Simulation summary

Crystal, Case, Functional, Remark, Result
HfC/GaN (10-10) metal-semiconductor junction, -, r2SCAN with HSE06 band edges, this method failed its lab check, n-type barrier height 0.68 eV; p-type barrier height 2.47 eV
P41212 Ti5Si4(100) on Fm-3m K2PtCl6(111), -, r2SCAN+rVV10 with HSE06 band edges, this method failed a lab check: a barrier's change between two metals on one substrate, n-type barrier height 0.162 eV; p-type barrier height 2.76 eV
LiGa (111)/OsAl2 (001) stack, -, r2SCAN+rVV10 with HSE06 band edges, this method failed a lab check: a barrier's change between two metals on one substrate, n-type barrier height 0.40 eV; p-type barrier height 0.63 eV
WSi2 (001)/MgO (100) stack, -, r2SCAN+rVV10 with HSE06 band edges, this method failed a lab check: a barrier's change between two metals on one substrate, n-type barrier height 3.04 eV; p-type barrier height 3.65 eV
PdCu/3C-SiC (110) metal-semiconductor junction, -, r2SCAN with HSE06 band edges, this method failed its lab check, n-type barrier height 0.56 eV; p-type barrier height 1.66 eV
Co2Si (100)/TeO3 (01-12) stack, -, r2SCAN+rVV10 with HSE06 band edges, this method failed a lab check: a barrier's change between two metals on one substrate, n-type barrier height -0.17 eV; p-type barrier height 3.32 eV
LaScO3 (100) (orthorhombic perovskite type)/Ca (001) interface, -, r2SCAN+rVV10 with HSE06 band edges, -, n-type barrier height 1.16 eV
Ti_Ni substitutional defect at the interface between NiGe(001) and Ge(001), 1.03 x 10^14 cm^-2, r²SCAN, the Fermi level reaches a band edge; an idealized interface; this method failed its lab check, n-type Schottky barrier height 0.36 eV; valence-band Schottky barrier -0.01 eV
amorphous Ta0.9La0.1O2.4/GaN insulator-semiconductor interface, -, r2SCAN with hybrid band edges, a learned potential made the glass; this method failed a lab check: barrier for electrons, conduction band discontinuity (Ta0.9La0.1O2.4 relative to GaN) 1.288 eV
"PdSi/Si (001) metal-semiconductor junction, with segregated P", -, r2SCAN with HSE06 band edges, this method failed its lab check, n-type barrier height 0.34 eV; p-type barrier height 0.78 eV
ZrOs/Si (111) metal-semiconductor junction, -, r2SCAN with HSE06 band edges, this method failed its lab check, n-type barrier height 0.29 eV; p-type barrier height 0.83 eV
FeNi (100)/Cu2O (110) stack, -, r2SCAN+rVV10 with HSE06 band edges, this method failed a lab check: a barrier's change between two metals on one substrate, n-type barrier height 0.81 eV; p-type barrier height 1.14 eV
1L PtTe2/TiC (100), -, r2SCAN+rVV10 with HSE06 band edges, "this method failed a lab check: a barrier's change between two contacts, against spectra", n-type barrier height 0.653 eV; p-type barrier height -0.002 eV
Ca/diamond (001) metal-semiconductor junction, -, r2SCAN with HSE06 band edges, this method failed its lab check, n-type barrier height 4.02 eV; p-type barrier height 1.27 eV
Zr3AlN (001)/cubic HfO2 (111) stack, -, r2SCAN+rVV10 with HSE06 band edges, this method failed a lab check: a barrier's change between two metals on one substrate, n-type barrier height 0.87 eV; p-type barrier height 4.56 eV
P-3m1 Ta2C(0001) on 6H SiC(0001)B, -, r2SCAN+rVV10 with HSE06 band edges, this method failed a lab check: a barrier's change between two metals on one substrate, n-type barrier height 0.68 eV; p-type barrier height 2.24 eV
BaNb4O6 (100)/RbTmO2 (0001) stack, -, r2SCAN+rVV10 with HSE06 band edges, this method failed a lab check: a barrier's change between two metals on one substrate; 4f levels left out, n-type barrier height 4.37 eV; p-type barrier height 0.75 eV
HfSiS (001)/MgS (100) stack, -, r2SCAN+rVV10 with HSE06 band edges, this method failed a lab check: a barrier's change between two metals on one substrate, n-type barrier height 2.61 eV; p-type barrier height 1.23 eV
ScAs/ZnO (10-10) metal-semiconductor junction, -, r2SCAN with HSE06 band edges, this method failed its lab check, n-type barrier height -0.39 eV; p-type barrier height 2.89 eV
Y/Ge (110) metal-semiconductor junction, -, r2SCAN with HSE06 band edges, -, n-type barrier height 0.60 eV; p-type barrier height 0.05 eV
I4/mmm Y2BiO2(001) on P21/c SrNb2O6(010), -, r2SCAN+rVV10 with HSE06 band edges, this method failed a lab check: a barrier's change between two metals on one substrate, n-type barrier height 0.19 eV; p-type barrier height 4.32 eV
RuB2 (001)/Si2CN4 (100) stack, -, r2SCAN+rVV10 with HSE06 band edges, this method failed a lab check: a barrier's change between two metals on one substrate, n-type barrier height 3.61 eV; p-type barrier height 2.16 eV
NbC/GaN (10-10) metal-semiconductor junction, -, r2SCAN with HSE06 band edges, this method failed its lab check, n-type barrier height 0.64 eV; p-type barrier height 2.52 eV
Sr3SnO (100)/LaAsTe (001) stack, -, r2SCAN+rVV10 with HSE06 band edges, this method failed a lab check: a barrier's change between two metals on one substrate, n-type barrier height -0.129 eV; p-type barrier height 0.584 eV
Pd2Ge on Ge(111), -, r2SCAN with HSE06 band edges, -, n-type barrier height 0.627 eV; p-type barrier height 0.0254 eV
MoSi2/CdS (0001) metal-semiconductor junction, -, r2SCAN with HSE06 band edges, this method failed a lab check: a barrier's change between two contacts on one III–V crystal; this method failed a lab check: a barrier's change between two nitrides or other such compounds on Si or Ge, n-type barrier height -0.33 eV; p-type barrier height 2.49 eV
"Pt (100)/Bi2SiO5 (100) stack, coincidence cell 3", -, r2SCAN+rVV10 with HSE06 band edges, this method failed a lab check: a barrier's change between two metals on one substrate, n-type barrier height 1.40 eV; p-type barrier height 2.34 eV
MoSi2 (110)/hexagonal ZnS (0001)A [4H polytype] stack, -, r2SCAN+rVV10 with HSE06 band edges, this method failed a lab check: a barrier's change between two metals on one substrate, n-type barrier height 2.24 eV; p-type barrier height 1.20 eV
ZrSiSe (001)/Zn2V2O7 (110) stack, -, r2SCAN+rVV10 with HSE06 band edges, this method failed a lab check: a barrier's change between two metals on one substrate, n-type barrier height 0.50 eV; p-type barrier height 2.95 eV
PdCu/Cd2SeTe (001) metal-semiconductor junction, -, r2SCAN with HSE06 band edges, this method failed its lab check, n-type barrier height 0.11 eV; p-type barrier height 0.98 eV
P4/mbm Nb3Si2(110) on Imma Zn2SnO4(010) [spinel (110)], -, r2SCAN+rVV10 with HSE06 band edges, this method failed a lab check: a barrier's change between two metals on one substrate, n-type barrier height -0.380 eV; p-type barrier height 3.20 eV
NiSi/N-terminated diamond (111) metal-semiconductor junction, -, r2SCAN with HSE06 band edges, this method failed its lab check, n-type barrier height 0.82 eV; p-type barrier height 4.47 eV